{"formula": "PbLa2Cl8", "sg": "C2/m, no. 12", "xc": "r2SCAN+rVV10", "calculated least direct gap [eV]": 3.95, "calculated band gap with spin-orbit coupling [eV]": 3.21}
{"formula": "LaAuSnS", "sg": "R-3m, no. 166", "xc": "r2SCAN+rVV10", "states at the Fermi level [per eV per atom]": 0.25}
{"formula": "Pr2(I2O6)(IO3)4", "sg": "P21/c, no. 14", "xc": "HSE", "remark": "4f levels left out", "calculated least direct gap [eV]": 4.92, "calculated band gap with spin-orbit coupling [eV]": 4.83, "calculated least direct gap with spin-orbit coupling [eV]": 4.83}
{"formula": "BaRh2B2", "sg": "I4/mmm, no. 139", "case": "hole carriers", "xc": "r2SCAN with spin–orbit coupling", "remark": "The undoped crystal's own electrons and holes change the coefficient by 10 μV/K or more up to 10²¹ per cm³ at 300 K, up to 10²¹ at 600 K and up to 10²¹ at 900 K, and the second set's often at heavier doping and lower temperature too. Those values hang on the overlap, and on giving electrons and holes the same relaxation time. r2SCAN can close a real gap", "Seebeck coefficient at 900 K (doping 1e+18 per cm³) [μV/K]": 16, "Seebeck coefficient at 900 K (doping 1e+19 per cm³) [μV/K]": 16, "Seebeck coefficient at 900 K (doping 1e+20 per cm³) [μV/K]": 17, "Seebeck coefficient at 900 K (doping 1e+21 per cm³) [μV/K]": 22}
{"formula": "NbRuFe4", "sg": "F-43m", "xc": "MACE-MPA-0 (machine-learned potential)", "remark": "without LO-TO splitting", "top optical phonon [cm⁻¹]": 249}
{"formula": "BiSb3Te6", "sg": "R3m, no. 160", "xc": "r2SCAN+rVV10", "mean electron mass [electron masses]": 0.19}
{"formula": "AgHg2AlS4", "sg": "I-42m, no. 121", "xc": "r²SCAN", "volume [Å³ per atom]": 23.5}
{"formula": "La2Ir3Al", "sg": "R-3m", "xc": "r²SCAN", "unscreened plasma energy of free electrons [eV]": 3.78, "lowest plasmon [eV]": 12.77, "sunlight absorbed by an opaque piece [%]": 44, "daylight through a 10 nm film [%]": 21, "width of hyperbolic range [eV]": 0.00, "mean interband ε2 from 800 to 2500 nm": 32}
{"formula": "Sc2S", "sg": "P4/nmm, no. 129", "xc": "r²SCAN", "volume [Å³ per atom]": 20.6}
{"formula": "Hf2TaSn", "sg": "Cmcm, no. 63", "xc": "r²SCAN", "remark": "without LO-TO splitting", "top optical phonon [cm⁻¹]": 200}
{"formula": "TaW3", "sg": "Immm", "xc": "r²SCAN", "highest phonon frequency [cm-1]": 219, "mean phonon frequency [cm-1]": 163, "Debye temperature of the mean phonon frequency [K]": 312, "widest phonon gap [cm-1]": 0, "zero point energy [meV/atom]": 30.2, "isochoric specific heat at 298 K [J/(g K)]": 0.129}
{"formula": "palladium monotelluride", "sg": "Imm2, no. 44", "xc": "r²SCAN", "unscreened plasma energy of free electrons [eV]": 3.87, "least unscreened plasma energy over polarisations [eV]": 2.81, "lowest plasmon [eV]": 15.83, "plasmonic quality −ε1/ε2 at 633 nm": 1.0, "sunlight absorbed by an opaque piece [%]": 33, "daylight through a 10 nm film [%]": 36}
{"formula": "rubidium periodate", "sg": "I41/a, no. 88", "case": "Cl atom occupying an O lattice site", "xc": "HSE", "transition level above valence band (+1/-1) [eV]": 2.60, "transition level below conduction band (+1/-1) [eV]": 1.96}
{"formula": "SrCaGe", "sg": "Pnma, no. 62", "xc": "r²SCAN", "remark": "without LO-TO splitting", "top optical phonon [cm⁻¹]": 203}
{"formula": "CsCaCuF6", "sg": "Imma, no. 74", "xc": "r²SCAN", "electron density of states mass [m_e]": 10, "effective density of conduction states at 300 K [per cm³]": 8.1e+20, "distance to the next conduction band of its spin [eV]": 0.43, "hole mass [m_e]": 13, "hole density of states mass [m_e]": 14, "effective density of valence states at 300 K [per cm³]": 1.3e+21}
{"formula": "RbTiSeS2", "sg": "P-1", "xc": "r2SCAN+rVV10", "band centre from the valence band top (filled shells, S 3p) [eV]": -2.43}
{"formula": "Ba2Cu2PuS5", "sg": "C2/m, no. 12", "xc": "r²SCAN", "electron density of states mass [m_e]": 15, "effective density of conduction states at 300 K [per cm³]": 1.4e+21, "distance to the next conduction band of its spin [eV]": 0.00, "hole mass [m_e]": 1.5, "hole density of states mass [m_e]": 1.9, "effective density of valence states at 300 K [per cm³]": 6.6e+19}
{"formula": "WZn6", "sg": "Fm-3m", "xc": "r²SCAN", "shear modulus [GPa]": 58.2, "Young's modulus [GPa]": 149, "Poisson ratio": 0.28, "density [g/cm³]": 8.67, "hydrostatic bulk modulus [GPa]": 115, "universal anisotropy index": 0.88}
{"formula": "Hf2TiPt4Sb4", "sg": "I-42m, no. 121", "case": "at T = 600 K", "xc": "r²SCAN", "frequency below which heat is carried (50%) [cm-1]": 42, "frequency below which heat is carried (90%) [cm-1]": 90}
{"formula": "C6H18F4O2P2Si", "sg": "P21/c", "xc": "r2SCAN with spin–orbit coupling", "valence spin splitting [meV]": 0.00, "valence spin splitting coefficient α [eV Å]": 0.00, "conduction spin splitting [meV]": 0.00, "conduction spin splitting coefficient α [eV Å]": 0.00}
{"formula": "Sr3CaRhO6", "sg": "R-3c, no. 167", "xc": "r²SCAN", "percent change of axes for 1 percent of volume (a)": 0.37, "percent change of axes for 1 percent of volume (c)": 0.27}
{"formula": "LaSc3", "sg": "Cmmm, no. 65", "xc": "r²SCAN", "remark": "doubtful", "mean Fermi velocity [10⁵ m/s]": 1.835}
{"formula": "TlV2O4(IO3)3", "sg": "Ima2, no. 46", "xc": "r²SCAN", "energy above hull [meV/atom]": 6, "cohesive energy [eV/atom]": 3.89, "density [g/cm³]": 5.14, "formation energy with spin-orbit coupling [eV/atom]": -1.126}
{"formula": "Zr4RhCu", "sg": "Cmmm, no. 65", "xc": "r²SCAN", "colour CIELAB (L*)": 83, "colour CIELAB (a*)": 1, "colour CIELAB (b*)": 2, "colour CIELAB (C*)": 3}
{"formula": "NaFeN", "sg": "P21/c, no. 14", "xc": "r2SCAN shifted to the HSE06 gap", "calculated onset above band gap [eV]": 0.21, "onset of direct absorption at 10 per μm [eV]": 2.54, "direct absorption at 589 nm [per μm]": 0.00, "efficiency of an ideal solar cell 0.5 μm thick by direct absorption [%]": 11.6}
{"formula": "TiMo7N12", "sg": "Cm", "case": "(10-3) surface", "xc": "GGA-PBEsol", "surface energy [J/m²]": 1.98}
{"formula": "X2-LSO", "case": "native Lu interstitial", "xc": "r2SCAN with HSE06 band edges", "emission width at 300 K (hole capture at charge +2) [eV]": 0.65}
{"formula": "Zr2V3Si4", "sg": "P21/c, no. 14", "xc": "r²SCAN", "states at the Fermi level per eV per atom of its element (Zr 4d)": 0.40, "states at the Fermi level per eV per atom of its element (V 3d)": 0.98, "states at the Fermi level per eV per atom of its element (Si 3p)": 0.070}
{"formula": "In5GaN5As", "sg": "P3m1, no. 156", "xc": "r²SCAN", "volume [Å³ per atom]": 16.6}
{"formula": "Mo3Se2S4", "sg": "P-6m2, no. 187", "xc": "r²SCAN", "refractive indices for light polarised (across c)": 3.846, "refractive indices for light polarised (along c)": 2.309}
{"formula": "CsGaS2-mC16(010) surface", "sg": "C2/c, no. 15", "xc": "band alignment in G0W0 (on r2SCAN's bands)", "surface ionisation energy by G0W0 [eV]": 6.23, "surface electron affinity by G0W0 at the most stable face [eV]": 1.02}
{"formula": "Si33C31", "sg": "Pm, no. 6", "xc": "r²SCAN", "net moment [μB per atom]": 0.00}